Computed values

rigid-ion Morse (force field) run on rhombohedral NiSr₃O₄ (R3̄c, no. 167) finished: conventional cell volume (hexagonal axes) = 771.2 Å³, number of atoms in the cell = 48
BLYP run on ThCr2Si2-type BaPd2As2 (I4/mmm) finished: cell volume = 242.3 Å³, number of formula units Z = 2
BLYP run on orthorhombic CrSmO₃ (Pnma, no. 62) finished: volume of the conventional unit cell = 238.0 Å³, number of formula units Z = 4
DFT-PBEsol run on rhombohedral WHf₄C₅ (R3̄m, no. 166) finished: cell volume (hexagonal axes, Z = 3) = 352.2 Å³, volume per atom = 11.74 Å³
DFT-PBEsol run on rhombohedral NiFe (R3̄m, no. 166) finished: unit cell volume (hexagonal axes) = 65.06 Å³, number of atoms in the cell = 6
DFT-HSE06 run on AgGaSe2 (Pna21) finished: volume of the unit cell (Z = 4) = 403.4 Å³
WC run on tetragonal CdMgSe₂ (P4/mmm, no. 123) finished: volume of the conventional unit cell (4 atoms) = 87.58 Å³, volume per atom = 21.90 Å³
GFN1-xTB (tight binding) run on orthorhombic GaB₇N₄P₄ (Pmm2, no. 25) finished: volume of the unit cell (16 atoms) = 205.0 Å³
DFT-r2SCAN run on Zr2AgCd (P4mm) finished: volume of the unit cell (Z = 1) = 84.32 Å³, volume per atom = 21.08 Å³
DFT-r2SCAN run on tetragonal LiNaCl₂ (P4/mmm, no. 123) finished: unit cell volume = 78.21 Å³, number of formula units Z = 1
r2SCAN+rVV10 run on Ag3In2GaSe6 (C2) finished: unit cell volume = 1272 Å³, number of atoms in the cell = 48
DFT-r2SCAN run on trigonal CSi₅ (P3m1, no. 156) finished: conventional cell volume = 100.5 Å³, number of atoms in the cell = 6, volume per atom = 16.74 Å³
vdW-DF2 run on tetragonal SnCdAs₂ (P4̄m2, no. 115) finished: volume of the unit cell = 129.4 Å³, number of atoms in the cell = 4, volume per atom = 32.36 Å³
DFT-PBE run on orthorhombic ReNbB (Fmmm, no. 69) finished: unit cell volume (24 atoms) = 301.3 Å³
SevenNet-l3i5 (machine-learned potential) run on orthorhombic Ga₂GeO (Fdd2, no. 43) (remark: doubtful: it relaxed to a cell whose proportions differ from the given one's by over 8%) finished: volume of the conventional unit cell = 562.0 Å³, number of atoms in the cell = 32
DFT-PBEsol run on orthorhombic Ni₄GeSi (Pmn2₁, no. 31) finished: cell volume = 132.5 Å³, number of formula units Z = 2
DFT-r2SCAN run on rhombohedral HgCd₄Te₅ (R3m, no. 160) finished: unit cell volume (hexagonal axes, 30 atoms) = 1059 Å³
DFT-r2SCAN run on monoclinic Ga₂ZnGeN₄ (Pc, no. 7) finished: conventional cell volume (Z = 2) = 182.4 Å³, volume per atom = 11.40 Å³
vdW-DF2 run on klockmannite CuSe (P63/mmc) finished: unit cell volume = 275.3 Å³, number of formula units Z = 6
DFT-PBEsol run on Cd3Sn3Se4Te2 (C2/m) finished: unit cell volume (Z = 2) = 621.6 Å³
DFT-PBEsol run on tetragonal Al₄PSb₃ (I4̄2m, no. 121) finished: cell volume V = 428.7 Å³, number of formula units Z = 2
r2SCANh run on tetragonal Zn₁₆Ag₇TlB₈O₃₂ (I4̄2m, no. 121) finished: cell volume = 1332 Å³, number of atoms in the cell = 128
PET-OMat-S (machine-learned potential) run on Lu (P63/mmc) finished: unit-cell volume = 59.02 Å³, number of atoms in the cell = 2
DFT-PBE run on BaSrPI (R3m) finished: unit-cell volume (hexagonal axes) = 458.8 Å³, number of atoms in the cell = 12, volume per atom = 38.24 Å³